According to SCAN+rVV10, Pt2AuIn (P4/mmm) has a volume of the conventional unit cell (Z = 1) of 64.79 Å³.
At the SCAN+rVV10 level, wurtzite MgS (P63mc) shows a volume of the conventional unit cell (Z = 2) of 89.29 Å³ and a volume per atom of 22.32 Å³.
According to PET-OMAD-S (machine-learned potential), AsPSc2 (R-3m) has a volume of the conventional unit cell (hexagonal axes) of 227.6 Å³ and a number of formula units Z of 3.
According to r2SCAN+U, CoScZrO5 (cobalt scandium zirconium oxide) (P-1) has a volume of the conventional unit cell of 341.4 Å³ and a number of formula units Z of 4.
According to r2SCAN+U+rVV10, Br7Mn3S (P3) has a volume of the conventional unit cell of 281.9 Å³ and a number of atoms in the cell of 11.
At the BLYP level, rock salt SnTe shows a volume of the conventional unit cell (Z = 4) of 287.3 Å³.
According to DFT-r2SCAN, SnO (P213) has a volume of the conventional unit cell of 145.2 Å³ and a number of atoms in the cell of 8.
At the DFT-PBEsol level, WS3 (Cmce) shows a volume of the conventional unit cell (32 atoms) of 783.7 Å³.